DFT results

Calculations on yttrium orthoferrite [R3c, No. 161] with r2SCAN+U yield a net magnetic moment of 0.00 μB/formula unit. With r2SCAN+rVV10, we obtain for NiBe [Pm-3m] a net magnetic moment of 0.00 μB/formula unit. With DFT (PBEsol), we obtain for Fe4MnNiPt4 [P4mm, No. 99] (remark: another spin order may be lower) a net magnetic moment of 16.94 μB/formula unit. With HSE06 hybrid DFT, we obtain for Al8Mg7N8O8Sn [P1, No. 1] a net magnetic moment of 0.00 μB/formula unit. Calculations on HfMnO12W3 [R-3, No. 148] with HSE06 hybrid DFT yield a net magnetic moment of 0.00 μB/formula unit. Calculations on Ba2O5W [P4mm, No. 99] with r2SCAN meta-GGA yield a net magnetic moment of 0.00 μB/formula unit. With r2SCAN+U, we obtain for Fe2Li7O9 [P1, No. 1] a net magnetic moment of 0.00 μB/formula unit. Calculations on BiCdCsS2Se [Cmcm, No. 63] with r2SCAN+rVV10 yield a net magnetic moment of 0.00 μB/formula unit. With r2SCAN meta-GGA, we obtain for Ba2C6O [P-3m1, No. 164] a net magnetic moment of 0.00 μB/formula unit. With DFT (PBE), we obtain for Ni9S10 [P-3m1, No. 164] a net magnetic moment of 0.00 μB/formula unit. With r2SCAN+rVV10, we obtain for FMnS5 [P1, No. 1] a net magnetic moment of 0.00 μB/formula unit. Calculations on Zr2FeZn3 [R-3m] with PBEsol+SOC yield a net magnetic moment of 0.00 μB/formula unit. Calculations on pyrite-type CdSe2 [Pa-3, No. 205] with HSE06 hybrid DFT yield a net magnetic moment of 0.00 μB/formula unit. With mBEEF, we obtain for Sr2TiRuO6 [I4/mmm] (remark: another spin order may be lower) a net magnetic moment of 2.0 μB/formula unit. Calculations on β-vanadia [P21/m, No. 11] with r2SCAN+D4 yield a net magnetic moment of 0.00 μB/formula unit. With r2SCAN+U, we obtain for ZnFe3(P2O7)2 [P21/c] (remark: the magnetic order is undecided) a net magnetic moment of 4.00 μB/formula unit.